DFT results

| Formula | Space group | Theory | Result |
|---|---|---|---|
| Ba4Te3S | Pm-3m | PBEsol | unit cell volume 316.8 Å³; number of formula units Z 1 |
| GaAl₂As₃ | Imm2 | SevenNet-l3i5+D3(BJ) (machine-learned potential) | unit cell volume 275.0 Å³; number of atoms in the cell 12; volume per atom 22.91 Å³ |
| OsBeSi | Pnma | r2SCAN | unit cell volume 140.6 Å³; number of atoms in the cell 12; volume per atom 11.72 Å³ |
| Pd₃Cu₅Au₃ | Cm | r2SCAN | unit cell volume (Z = 2) 311.5 Å³ |
| AlMoN₂ | P3̄m1 | optB86b-vdW | unit cell volume 36.89 Å³; number of formula units Z 1 |
| Ba₂₄Zr₃TcO₃₁Cl | P4mm | r2SCAN | unit cell volume (Z = 1) 1253 Å³; volume per atom 20.88 Å³ |
| orthorhombic CaCl₂ | Pnnm | LDA | unit cell volume (Z = 2) 152.5 Å³; volume per atom 25.42 Å³ |
| InAl₂GaO₆ | R3 | PBEsol | unit cell volume (hexagonal axes) 294.2 Å³; number of formula units Z 3; volume per atom 9.808 Å³ |
| Pb₄SnSe₂Te₃ | R3m | GFN1-xTB (tight binding) | unit cell volume (hexagonal axes, Z = 3) 823.9 Å³ |
| ScGaN₂ | P1 | r2SCAN | unit cell volume 154.5 Å³; number of formula units Z 3; volume per atom 12.88 Å³ |
| FeIr₂Rh | I4/mmm | r2SCAN+rVV10 | unit cell volume 108.2 Å³; number of atoms in the cell 8; volume per atom 13.53 Å³ |
| Mn6Fe3Co2Ni | Cm | HSE06 | unit cell volume (48 atoms) 477.8 Å³ |